DFT results

crystal & space group & functional & result \\
\hline
IrAgNaF₆ & #163 & r2SCAN & cell volume 263.7 Å³; number of formula units Z 2 \\
In₂TeS & #38 & PET-OMat-S (machine-learned potential) & cell volume 973.2 Å³; number of formula units Z 8 \\
NbTaP₂ & #8 & PBE & cell volume 511.5 Å³; number of atoms in the cell 32 \\
GeMo2Te5 & P3m1 & rev-vdW-DF2 & cell volume 212.5 Å³; number of formula units Z 1 \\
Cs3PuNb2O8 & P-3m1 & r2SCAN+U & cell volume (14 atoms) 297.1 Å³ \\
Al₂Ga₃InP₃Sb₂As & #1 & r2SCAN & cell volume (12 atoms) 291.4 Å³ \\
KLi2Bi & Fm-3m & r2SCAN & cell volume (16 atoms) 395.0 Å³ \\
C₁₃H₁₆I₂N₄O & #2 & r2SCAN+rVV10 & cell volume (72 atoms) 792.0 Å³ \\